PbSb2O6-type CaSb2O6 (P-31m), interstitial Ca, in the growth that favours it most by r²SCAN with HSE06 band edges (remark: further charges may be stable) → defect formation energy at the valence band maximum (q = +2) -3.58 eV
AgMgRhF6 (P-31c) by DFT (r2SCAN) → rms vibrational amplitude of silver along a single axis at T = 0 K 0.046 Å, rms vibrational amplitude of magnesium along a single axis at T = 0 K 0.054 Å, rms vibrational amplitude of rhodium along a single axis at T = 0 K 0.037 Å, rms vibrational amplitude of fluorine along a single axis at T = 0 K 0.065 Å
MgO (Fm-3m), Cd migration by the vacancy mechanism, rock-salt, on Mg's site, paired with a vacancy of Mg, charge -2 by DFT (r2SCAN) → 3D migration barrier 2.07 eV, maximum saddle-point energy of jumps in which the solute moves 1.53 eV
LaY3Mg4 (P4/mmm) by DFT (r2SCAN) → bulk modulus B 40 GPa
O8Pb6Ti (P2_1/c, no. 14) by SCAN → formation enthalpy -1.53 eV/atom
Co2Ta2Ti3 (C2/m, no. 12) by DFT (r2SCAN) → bulk modulus B 163 GPa
Sr2Ni3 (P-3m1) by r²SCAN+rVV10 → smallest nickel–nickel separation d_min 2.37 Å, shortest Sr–Ni bond length 2.74 Å
Ga3Ge2PtSc2Y(010) slab (Amm2, no. 38), 5.9 Å thick by hybrid DFT (HSE06) (remark: doubtful: it includes the strain energy of another functional's geometry) → surface energy γ 1.09 J/m^2
Br5CuSrTl2 (Cmc2_1, no. 36) by r²SCAN+rVV10 → calculated SOC-corrected minimum direct gap 2.17 eV
Br6K3Ti (P2_1/c, no. 14) by hybrid DFT (HSE06) → largest sphere-integrated Ti moment magnitude 0.87 μ_B
CSbSc2 (P6_3/mmc, no. 194) by DFT (r2SCAN) (remark: metallic, and in good metals electrons carry most of the heat) → ratio of bulk modulus to shear modulus 1.70, P-wave velocity VP 6.06 km s⁻¹, sound velocity vT (shear mode) 3.48 km s⁻¹, average sound velocity 3.86 km s⁻¹, TD 439 K, minimum phonon thermal conductivity 1.1 W/(m K)
Ag2Ba2Se3 (C2/m, no. 12) by r²SCAN+rVV10 → electron effective mass 0.24 mₑ
germanium-I, substitutional Co (Co_Ge) by r²SCAN with HSE06 band edges (remark: further charges may be stable) → acceptor ionization energy (0/−) 0.16 eV, (0/−) level's depth below the conduction band minimum 0.60 eV; vs experiment: Ge (Fd-3m): defect level above the valence band = 0.48 eV (for Co, acceptor), defect level below the conduction band = 0.31 eV (for Co, acceptor)
Ir3Ta (I4/mmm, no. 139) by r²SCAN+D3(BJ) → formation enthalpy -0.67 eV/atom
Al2Pt5Sr (Immm, no. 71) by DFT (r2SCAN) → shortest Pt–Al bond length 2.41 Å, shortest Sr–Pt bond length 3.28 Å
Cs2PbSe6Sn (P1, no. 1) by DFT (r2SCAN) → longest Se bond length in the first coordination shell 2.827 Å